Compound	Method	Remark	Static permittivity of the film along the normal
HfO2 (10-1) (P21/c)/TiAl (101) (P4/mmm) interface	r2SCAN+rVV10	this method missed its lab check	16.2
Y2SiO5 (11-1) (C2/c)/Ru (10-11) (P63/mmc) interface	r2SCAN+rVV10	this method missed its lab check	11.5